Calculated properties

Ru2Os4Ir (P63/mmc), gap: HSE06, wavelength: 365, period: 100, width: 30, height: 75; r2SCAN, with independent particles; film n at 365 nm 3.29; film extinction coefficient at 365 nm 4.52